Computed values

[HSE06] a-Al50N50, Fe_Al defect (remark: this method missed its lab check in oxides; a learned potential made the glass): standard deviation over sites of the vertical level above valence band (charge +1 to 0) = 0.38 eV, standard deviation over sites of the vertical level above valence band (charge 0 to -1) = 0.71 eV, standard deviation over sites of the vertical level above valence band (charge -1 to 0) = 0.57 eV, standard deviation over sites of the vertical level above valence band (charge -2 to -1) = 0.43 eV
[HSE06] amorphous ZrO2, interstitial C (remark: this method missed its lab check; a learned potential made the glass; only 2 of 6 sites gave a value): standard deviation over sites of the vertical level above valence band (charge +2 to +1) = 0.01 eV, standard deviation over sites of the vertical level above valence band (charge 0 to -1) = 0.54 eV
[HSE06] a-La18.18Si18.18O63.64, v_O defect (remark: this method missed its lab check; a learned potential made the glass): standard deviation over sites of the vertical level above valence band (charge +1 to +2) = 1.42 eV, standard deviation over sites of the vertical level above valence band (charge +1 to 0) = 0.81 eV, standard deviation over sites of the vertical level above valence band (charge 0 to +1) = 0.78 eV, standard deviation over sites of the vertical level above valence band (charge -1 to 0) = 0.26 eV, standard deviation over sites of the vertical level above valence band (charge -2 to -1) = 0.87 eV